r²SCAN+U gives CuNiF₆ [R3̄] (temperature: 600 K) an upper cut-off frequency enclosing 50% of the integrated spectral thermal conductivity κ(ω) of 87 cm^-1 and an upper cut-off frequency enclosing 90% of the integrated spectral thermal conductivity κ(ω) of 244 cm^-1. r²SCAN+rVV10 predicts that Ca₆TeSe₅ [C2/m] (temperature: 300 K) has an upper cut-off frequency enclosing 50% of the integrated spectral thermal conductivity κ(ω) of 55 cm^-1 and an upper cut-off frequency enclosing 90% of the integrated spectral thermal conductivity κ(ω) of 122 cm^-1. r²SCAN+rVV10 gives NaSrP [P6̄2m] (temperature: 600 K) an upper cut-off frequency enclosing 50% of the integrated spectral thermal conductivity κ(ω) of 54 cm^-1 and an upper cut-off frequency enclosing 90% of the integrated spectral thermal conductivity κ(ω) of 159 cm^-1. DFT (r2SCAN) predicts that Bi2IrO6 [Pc] (at 300 K) has an upper cut-off frequency enclosing 50% of the integrated spectral thermal conductivity κ(ω) of 62 cm^-1 and an upper cut-off frequency enclosing 90% of the integrated spectral thermal conductivity κ(ω) of 400 cm^-1. r²SCAN+rVV10 predicts that zinc-blende gallium antimonide [F4̄3m] (temperature: 300 K) has an upper cut-off frequency enclosing 50% of the integrated spectral thermal conductivity κ(ω) of 39 cm^-1 and an upper cut-off frequency enclosing 90% of the integrated spectral thermal conductivity κ(ω) of 78 cm^-1. r²SCAN+rVV10 gives LaTeCl [P4/nmm] (at 600 K) an upper cut-off frequency enclosing 50% of the integrated spectral thermal conductivity κ(ω) of 64 cm^-1 and an upper cut-off frequency enclosing 90% of the integrated spectral thermal conductivity κ(ω) of 175 cm^-1. r²SCAN+rVV10 predicts that Hg2SnSiAs4 [I-4] (at 600 K) has an upper cut-off frequency enclosing 50% of the integrated spectral thermal conductivity κ(ω) of 36 cm^-1 and an upper cut-off frequency enclosing 90% of the integrated spectral thermal conductivity κ(ω) of 93 cm^-1. r²SCAN+rVV10 gives β-vanadium(V) oxide (temperature: 300 K) an upper cut-off frequency enclosing 50% of the integrated spectral thermal conductivity κ(ω) of 78 cm^-1 and an upper cut-off frequency enclosing 90% of the integrated spectral thermal conductivity κ(ω) of 348 cm^-1. DFT (r2SCAN) predicts that SrGaTaO₅ [C2/c] (temperature: 300 K) has an upper cut-off frequency enclosing 50% of the integrated spectral thermal conductivity κ(ω) of 53 cm^-1 and an upper cut-off frequency enclosing 90% of the integrated spectral thermal conductivity κ(ω) of 255 cm^-1. DFT (r2SCAN) gives ZnGaAlSe₄ [I4̄] (temperature: 600 K) an upper cut-off frequency enclosing 50% of the integrated spectral thermal conductivity κ(ω) of 42 cm^-1 and an upper cut-off frequency enclosing 90% of the integrated spectral thermal conductivity κ(ω) of 72 cm^-1. r²SCAN+U gives Fe2PdO5 [C2/c] (at 300 K) an upper cut-off frequency enclosing 50% of the integrated spectral thermal conductivity κ(ω) of 73 cm^-1 and an upper cut-off frequency enclosing 90% of the integrated spectral thermal conductivity κ(ω) of 207 cm^-1. DFT (r2SCAN) predicts that Ti₄CN₃ [Pm3̄m] (temperature: 300 K) has an upper cut-off frequency enclosing 50% of the integrated spectral thermal conductivity κ(ω) of 151 cm^-1 and an upper cut-off frequency enclosing 90% of the integrated spectral thermal conductivity κ(ω) of 232 cm^-1. DFT (r2SCAN) gives AgZnGaF6 [P-31c] (at 300 K) an upper cut-off frequency enclosing 50% of the integrated spectral thermal conductivity κ(ω) of 45 cm^-1 and an upper cut-off frequency enclosing 90% of the integrated spectral thermal conductivity κ(ω) of 210 cm^-1. DFT (r2SCAN) predicts that MoAl₄ [Cm] (temperature: 600 K) has an upper cut-off frequency enclosing 50% of the integrated spectral thermal conductivity κ(ω) of 76 cm^-1 and an upper cut-off frequency enclosing 90% of the integrated spectral thermal conductivity κ(ω) of 214 cm^-1. DFT (r2SCAN) predicts that BaYCuS₃ [Cmcm] (temperature: 300 K) has an upper cut-off frequency enclosing 50% of the integrated spectral thermal conductivity κ(ω) of 55 cm^-1 and an upper cut-off frequency enclosing 90% of the integrated spectral thermal conductivity κ(ω) of 143 cm^-1. r²SCAN+U gives Ba₂Fe₃O₈ [P1̄] (temperature: 300 K) an upper cut-off frequency enclosing 50% of the integrated spectral thermal conductivity κ(ω) of 54 cm^-1 and an upper cut-off frequency enclosing 90% of the integrated spectral thermal conductivity κ(ω) of 291 cm^-1.